Calculations on a self-trapped hole (STH) in orthorhombic silicon monophosphide with r2SCAN+rVV10 (remark: no self-trapped carrier was found) yield a polaron binding energy of 0.00 eV.
Calculations on BaNiSn$_2$ in Cmcm, No. 63 with PBEsol yield a θ$_D$ from the mean sound velocity of 240.0 K.